Simulation summary

We ran DFT (PBEsol) on PbTiSe3 (P4mm) and found that its volume of the conventional unit cell (5 atoms) is 132.4 Å³.
We ran DFT (r2SCAN) on ScPdSi (P-62m) and found that its conventional cell volume (9 atoms) is 147.2 Å³ and its volume per atom is 16.35 Å³.
When ordered Si0.1Ge0.9 (R3m) is calculated with DFT (r2SCAN), the cell volume (hexagonal axes) is 675.7 Å³, the number of atoms in the cell is 30 and the volume per atom is 22.52 Å³.
We ran DFT (PBEsol) on CsGeTaS5 (P-1) and found that its conventional cell volume (Z = 2) is 416.7 Å³ and its volume per atom is 26.05 Å³.
When Ba3MgS4 (Pm-3m) is calculated with DFT (PBEsol), the unit cell volume (Z = 1) is 232.8 Å³.
We ran DFT (PBEsol) on ordered Sr0.25Ca0.75Te0.5S0.5 (Cmmm) and found that its unit cell volume is 449.5 Å³ and its number of atoms in the cell is 16.
When full-Heusler Fe2TaGa is calculated with DFT (PBE), the unit cell volume (16 atoms) is 206.7 Å³ and the volume per atom is 12.92 Å³.
When Ga6PAs5 (C2) is calculated with DFT (PBEsol), the volume of the conventional unit cell (24 atoms) is 532.8 Å³.
We ran DFT (PBEsol) on TlLuTe2 (P63/mmc) and found that its unit-cell volume (Z = 2) is 256.0 Å³ and its volume per atom is 32.00 Å³.
We ran PET-MAD-S 1.6 (machine-learned potential) on Cd3Hg3Se2Te4 (P3m1) and found that its volume of the conventional unit cell is 398.7 Å³, its number of atoms in the cell is 12 and its volume per atom is 33.23 Å³.
We ran DFT (PBE) on DyPdSn (Pnma) and found that its cell volume V (Z = 4) is 267.6 Å³ and its volume per atom is 22.30 Å³.
We ran r²SCAN+rVV10 on TlSbP2Se6 (P21) and found that its unit cell volume is 540.6 Å³, its number of formula units Z is 2 and its volume per atom is 27.03 Å³.
We ran r²SCAN+rVV10 on YSc3Zr10O26 (P-1) and found that its cell volume V (Z = 1) is 461.2 Å³.
When NaNp2Cl8 (C2/m) is calculated with r²SCAN+U, the unit cell volume (Z = 2) is 653.6 Å³ and the volume per atom is 29.71 Å³.
We ran DFT (r2SCAN) on AgMn2O4 (C2/c) and found that its unit cell volume is 316.4 Å³, its number of atoms in the cell is 28 and its volume per atom is 11.30 Å³.
We ran hybrid DFT (HSE06) on AlAsS4 (I-4) and found that its volume of the conventional unit cell (Z = 2) is 296.1 Å³.
We ran PET-OMat-S (machine-learned potential) on Ti3NbAl8 (Cm) and found that its unit cell volume is 384.3 Å³ and its number of formula units Z is 2.
When NaLi2Sr8Cu2Si4I2Cl3 (R-3m) is calculated with r²SCAN+rVV10, the conventional cell volume (hexagonal axes) is 1798 Å³, the number of atoms in the cell is 66 and the volume per atom is 27.24 Å³.
We ran DFT (r2SCAN) on Y2Cu7Al (P-4m2) and found that its cell volume (Z = 1) is 159.3 Å³ and its volume per atom is 15.93 Å³.
When Fe2CuZn (Cmm2) is calculated with DFT (r2SCAN), the volume of the conventional unit cell (8 atoms) is 97.44 Å³.
When Ta2AuMg (Pmmm) is calculated with DFT (PBE), the unit cell volume is 72.01 Å³ and the number of formula units Z is 1.
We ran DFT (r2SCAN) on Mg2MoO5 (Cmcm) and found that its volume of the conventional unit cell is 378.7 Å³ and its number of formula units Z is 4.
When Al3Sn(BO3)4 (R32) is calculated with DFT (r2SCAN), the volume of the conventional unit cell (hexagonal axes) is 538.8 Å³, the number of atoms in the cell is 60 and the volume per atom is 8.980 Å³.
We ran MACE-MPA-0 (machine-learned potential) on SnPb3Ge4Si4 (P1) and found that its volume of the conventional unit cell is 322.5 Å³ and its number of formula units Z is 1.
We ran SCAN+rVV10 on AgHg3SbO6 (R-3c) and found that its unit cell volume (hexagonal axes, 66 atoms) is 995.5 Å³.
We ran r²SCAN+rVV10 on Fr2KGdBr6 (Fm-3m) and found that its volume of the unit cell is 1608 Å³ and its number of formula units Z is 4.
When Ti3Ni3O8 (R-3m) is calculated with DFT (PBEsol), the cell volume (hexagonal axes) is 431.5 Å³ and the number of formula units Z is 3.
We ran r²SCAN+U+rVV10 on YBiCoO6 (P4/nmm) and found that its volume of the conventional unit cell (18 atoms) is 205.9 Å³.
We ran r²SCAN+rVV10 on BiOsS (P21/c) and found that its conventional cell volume is 235.6 Å³ and its number of atoms in the cell is 12.
We ran PET-MAD-S 1.6 (machine-learned potential) on Ba3SrCa4Sn4 (Pm) and found that its unit cell volume is 447.1 Å³, its number of formula units Z is 1 and its volume per atom is 37.26 Å³.
We ran GFN1-xTB (tight binding) on Nb2S3Se (P-6m2) and found that its volume of the unit cell is 196.7 Å³ and its number of formula units Z is 2.
When ZnSi2O2N2 (R-3m) is calculated with r²SCAN+rVV10, the unit cell volume (hexagonal axes) is 211.3 Å³ and the number of atoms in the cell is 21.